First-principles data

ZnMgSSe (Pm, monoclinic)
functional: HSEsol
cell volume V (8 atoms): 178.5 Å³

InZn₃Y₄ (R3̄m, rhombohedral)
functional: r2SCAN
cell volume V (hexagonal axes, 24 atoms): 568.8 Å³

Pt₂AcSi₂ (P4/nmm, tetragonal)
functional: r2SCAN
cell volume V: 192.1 Å³
number of formula units Z: 2

NbTiHf₂Ge₂ (P4₂/mmc, tetragonal)
functional: r2SCAN
cell volume V: 214.2 Å³
number of atoms in the cell: 12
volume per atom: 17.85 Å³